First-principles data

[r²SCAN+U] NaTlUBr6 (space group P-31c): unit cell volume (Z = 2) = 678.4 Å³, volume per atom = 37.69 Å³
[HSE06] In3AlSb3As (space group Cm): unit-cell volume = 507.9 Å³, number of formula units Z = 2
[PBEsol] TaAu (space group Cmcm): unit cell volume = 136.5 Å³, number of atoms in the cell = 8
[r2SCAN] ZrVSb (space group I4/mmm): unit cell volume = 234.1 Å³, number of atoms in the cell = 12, volume per atom = 19.51 Å³